Task: estimate the r2SCAN+rVV10 result for GdHCl₂ [P2₁/m, no. 11].
Answer: magnetic moment 0.00 μB/formula unit

Task: estimate the DFT (r2SCAN) result for MnAlSiN₃ [Cc, no. 9].
Answer: total magnetic moment per formula unit 0.00 μB

Task: estimate the DFT (r2SCAN) result for VRhIrPt [Pmmm, no. 47].
Answer: magnetic moment 0.6 μB per formula unit

Q: What does DFT (r2SCAN) give for Na₂CuP [Cmcm, no. 63]?
A: The total magnetic moment per formula unit is 0.00 μB.